CoPdSi₄ in R-3m by DFT-LDA => unit cell volume (hexagonal axes, Z = 3) 247.8 Å³
Sc2Y in I4/mmm by r²SCAN => unit cell volume (Z = 2) 165.9 Å³
Pb₃HfZrTiO₉ in Cm by GGA-PBE => unit cell volume (Z = 2) 424.1 Å³
MgCoSn₂V₃(PO₄)₆ in P1 by r2SCAN+U => unit cell volume (37 atoms) 473.6 Å³, volume per atom 12.80 Å³
YCrWO₆ in P-31c by r2SCAN+U => unit cell volume (Z = 2) 219.1 Å³
W₄IrRhAl₆ in P-3m1 by r²SCAN => unit cell volume 172.1 Å³, number of formula units Z 1, volume per atom 14.34 Å³
SnIn₂S₂Te₂ in R3m by optB88-vdW => unit cell volume (hexagonal axes) 597.6 Å³, number of atoms in the cell 21
CsCuO in I4/mmm by GGA-PBEsol => unit cell volume 568.0 Å³, number of atoms in the cell 24, volume per atom 23.67 Å³
gamma-Sr₃WO₆ by HSE => unit cell volume 1718 Å³, number of atoms in the cell 120
vacancy-ordered double perovskite Cs₂SnBr₆ in Fm-3m by rVV10 => unit cell volume (36 atoms) 1268 Å³, volume per atom 35.23 Å³
ZrSnS₃Se in P3m1 by rev-vdW-DF2 => unit cell volume 139.9 Å³, number of atoms in the cell 6, volume per atom 23.32 Å³
Pt₂Si in P6₃/mmc by r2SCAN+rVV10 => unit cell volume 89.15 Å³, number of formula units Z 2